Computed values

CdZnO2 in Pna21, interstitial O
functional: r2SCAN with HSE06 band edges
(+/0) defect level above the top of the valence band: 0.76 eV
(+/0) defect level below the bottom of the conduction band: 0.84 eV

Al₂Se₃ in Cc, No. 9, As replacing Se (As_{Se}), on the 4a site, fractional coordinates 0.16, 0.08, 0.38
functional: HSE06
(+/0) defect level above the top of the valence band: 0.77 eV
(+/0) defect level below the bottom of the conduction band: 2.19 eV
(0/-) defect level above the top of the valence band: 0.93 eV
(0/-) defect level below the bottom of the conduction band: 2.03 eV

hexagonal BN, N–vacancy defect pair (N_{B}–Va_{B})
functional: PBE0
remark: N_B–v_B(+2) may not be converged
(2+/+) defect level above the top of the valence band: 1.52 eV

Ag₂GeTeS₂ in Imm2, No. 44, vanadium replacing Ge
functional: r2SCAN+rVV10 with HSE06 band edges
(0/-) defect level above the top of the valence band: 0.88 eV
(0/-) defect level below the bottom of the conduction band: 0.10 eV